DFT results

With r2SCAN, we obtain for Pt8Cu2Ga (C2/m) an energy above the hull (EAH) of 53 meV atom⁻¹, a cohesive energy (E_coh) of 5.31 eV per atom, a density of states at the Fermi level of 0.68 per eV per atom, a band value of the electronic specific heat coefficient of 17.7 mJ/(mol K²), a ρ of 18.21 g/cm3 and a DFT+SOC formation energy of -0.200 eV per atom.

Calculations on Hf2Ti4TaNb2 (P-1) with r2SCAN yield an energy above the hull (EAH) of 86 meV atom⁻¹, a cohesive energy (E_coh) of 5.74 eV per atom, a density of states at the Fermi level of 1.02 per eV per atom, a band value of the electronic specific heat coefficient of 21.69 mJ/(mol K²), a ρ of 8.99 g/cm3 and a DFT+SOC formation energy of 0.069 eV per atom.

Calculations on Nb5Mo4Rh (P4/mmm) with r2SCAN yield an energy above the hull (EAH) of 28 meV atom⁻¹, a cohesive energy (E_coh) of 6.20 eV per atom, a density of states at the Fermi level of 0.58 per eV per atom, a band value of the electronic specific heat coefficient of 13.6 mJ/(mol K²) and a ρ of 9.53 g/cm3.

With r2SCAN+U, we obtain for SrCa7Mn7CrO21 (P1) an energy above the hull (EAH) of 92 meV atom⁻¹, a density of states at the Fermi level of 0.11 per eV per atom, a band value of the electronic specific heat coefficient of 9.2 mJ/(mol K²) and a ρ of 4.27 g/cm3.

Calculations on Sr2Mg12Ga7 (P-3) with r2SCAN yield an energy above the hull (EAH) of 23 meV atom⁻¹, a cohesive energy (E_coh) of 2.33 eV per atom, a density of states at the Fermi level of 0.49 per eV per atom, a band value of the electronic specific heat coefficient of 24.1 mJ/(mol K²) and a ρ of 3.35 g/cm3.

With r2SCAN, we obtain for SrCaRh (Pmma) an energy above the hull (EAH) of 48 meV atom⁻¹, a cohesive energy (E_coh) of 3.35 eV per atom, a density of states at the Fermi level of 0.49 per eV per atom, a band value of the electronic specific heat coefficient of 3.45 mJ/(mol K²) and a ρ of 4.47 g/cm3.

With r2SCAN, we obtain for Ba2GeSi2 (C2/m) an energy above the hull (EAH) of 103 meV atom⁻¹, a cohesive energy (E_coh) of 3.92 eV per atom, a density of states at the Fermi level of 0.39 per eV per atom, a band value of the electronic specific heat coefficient of 4.65 mJ/(mol K²) and a ρ of 4.61 g/cm3.

Calculations on HfZrO (P21/c) with r2SCAN yield an energy above the hull (EAH) of 37 meV atom⁻¹, a cohesive energy (E_coh) of 6.89 eV per atom, a density of states at the Fermi level of 0.30 per eV per atom, a band value of the electronic specific heat coefficient of 2.13 mJ/(mol K²), a ρ of 10.16 g/cm3 and a DFT+SOC formation energy of -1.921 eV per atom.

Calculations on Y7PtS5 (Cmcm) with r2SCAN yield an energy above the hull (EAH) of 2 meV atom⁻¹, a cohesive energy (E_coh) of 5.78 eV per atom, a density of states at the Fermi level of 0.44 per eV per atom, a band value of the electronic specific heat coefficient of 13.5 mJ/(mol K²), a ρ of 5.54 g/cm3 and a DFT+SOC formation energy of -1.981 eV per atom.

With r2SCAN, we obtain for Sr2Mg4Zn3Ga (P-4m2) an energy above the hull (EAH) of 80 meV atom⁻¹, a cohesive energy (E_coh) of 1.92 eV per atom, a density of states at the Fermi level of 0.59 per eV per atom, a band value of the electronic specific heat coefficient of 13.9 mJ/(mol K²) and a ρ of 3.66 g/cm3.

Calculations on Ca2Mg3Ga (R-3m) with r2SCAN yield an energy above the hull (EAH) of 45 meV atom⁻¹, a cohesive energy (E_coh) of 2.24 eV per atom, a density of states at the Fermi level of 0.61 per eV per atom, a band value of the electronic specific heat coefficient of 8.58 mJ/(mol K²) and a ρ of 2.40 g/cm3.

With r2SCAN, we obtain for CaMg2Zn9 (R-3m) an energy above the hull (EAH) of 0.0 meV atom⁻¹, a cohesive energy (E_coh) of 1.78 eV per atom, a density of states at the Fermi level of 0.27 per eV per atom, a band value of the electronic specific heat coefficient of 7.7 mJ/(mol K²) and a ρ of 5.69 g/cm3.

With r2SCAN, we obtain for Zr2FeH5 (P4/ncc) an energy above the hull (EAH) of 65 meV atom⁻¹, a cohesive energy (E_coh) of 3.89 eV per atom, a density of states at the Fermi level of 0.20 per eV per atom, a band value of the electronic specific heat coefficient of 3.68 mJ/(mol K²) and a ρ of 5.97 g/cm3.

With r2SCAN, we obtain for CaLa3Pt2 (Pmc2_1) an energy above the hull (EAH) of 27 meV atom⁻¹, a cohesive energy (E_coh) of 5.08 eV per atom, a density of states at the Fermi level of 0.87 per eV per atom, a band value of the electronic specific heat coefficient of 12.24 mJ/(mol K²), a ρ of 8.20 g/cm3 and a DFT+SOC formation energy of -0.860 eV per atom.

With r2SCAN, we obtain for Ti2FePdCu2Al2 (P-4m2) an energy above the hull (EAH) of 11 meV atom⁻¹, a cohesive energy (E_coh) of 4.59 eV per atom, a density of states at the Fermi level of 0.59 per eV per atom, a band value of the electronic specific heat coefficient of 11.12 mJ/(mol K²) and a ρ of 6.65 g/cm3.

With r2SCAN+rVV10, we obtain for CuBrCl3 (P-1) an energy above the hull (EAH) of 75 meV atom⁻¹, a cohesive energy (E_coh) of 2.37 eV per atom, a density of states at the Fermi level of 0.09 per eV per atom, a band value of the electronic specific heat coefficient of 1.10 mJ/(mol K²) and a ρ of 3.42 g/cm3.

With r2SCAN, we obtain for Zr4Ga3Ge (Pmm2) an energy above the hull (EAH) of 0.0 meV atom⁻¹, a cohesive energy (E_coh) of 5.19 eV per atom, a density of states at the Fermi level of 0.48 per eV per atom, a band value of the electronic specific heat coefficient of 9.04 mJ/(mol K²) and a ρ of 7.04 g/cm3.

With r2SCAN, we obtain for Y5Ni19 (R-3m) an energy above the hull (EAH) of 0.0 meV atom⁻¹, a cohesive energy (E_coh) of 4.87 eV per atom, a density of states at the Fermi level of 0.71 per eV per atom, a band value of the electronic specific heat coefficient of 40.1 mJ/(mol K²) and a ρ of 7.89 g/cm3.

Calculations on Rb3Ac2PaTe6 (C2/m) with r2SCAN+rVV10 yield an energy above the hull (EAH) of 26 meV atom⁻¹, a cohesive energy (E_coh) of 4.20 eV per atom, a density of states at the Fermi level of 0.47 per eV per atom, a band value of the electronic specific heat coefficient of 13.2 mJ/(mol K²), a ρ of 5.70 g/cm3 and a DFT+SOC formation energy of -1.521 eV per atom.

With r2SCAN, we obtain for MgPd3As (C2/m) an energy above the hull (EAH) of 28 meV atom⁻¹, a cohesive energy (E_coh) of 3.91 eV per atom, a density of states at the Fermi level of 0.38 per eV per atom, a band value of the electronic specific heat coefficient of 4.45 mJ/(mol K²) and a ρ of 8.90 g/cm3.

Calculations on Ag3Cr2TiSe6 (C2/m) with r2SCAN yield an energy above the hull (EAH) of 67 meV atom⁻¹, a cohesive energy (E_coh) of 3.60 eV per atom, a density of states at the Fermi level of 0.05 per eV per atom, a band value of the electronic specific heat coefficient of 1.3 mJ/(mol K²) and a ρ of 5.73 g/cm3.

With r2SCAN, we obtain for Sc5Pt4Cu (P4/mmm) an energy above the hull (EAH) of 27 meV atom⁻¹, a cohesive energy (E_coh) of 5.78 eV per atom, a density of states at the Fermi level of 0.54 per eV per atom, a band value of the electronic specific heat coefficient of 12.7 mJ/(mol K²), a ρ of 10.11 g/cm3 and a DFT+SOC formation energy of -1.090 eV per atom.

Calculations on Mn2Sn (Pnma) with r2SCAN yield an energy above the hull (EAH) of 47 meV atom⁻¹, a cohesive energy (E_coh) of 3.25 eV per atom, a density of states at the Fermi level of 0.68 per eV per atom, a band value of the electronic specific heat coefficient of 4.80 mJ/(mol K²), a ρ of 7.34 g/cm3 and a DFT+SOC formation energy of -0.012 eV per atom.

Calculations on Zr3Au4Ge2 (P-62m) with r2SCAN yield an energy above the hull (EAH) of 44 meV atom⁻¹, a cohesive energy (E_coh) of 4.89 eV per atom, a density of states at the Fermi level of 0.41 per eV per atom, a band value of the electronic specific heat coefficient of 8.73 mJ/(mol K²), a ρ of 11.98 g/cm3 and a DFT+SOC formation energy of -0.640 eV per atom.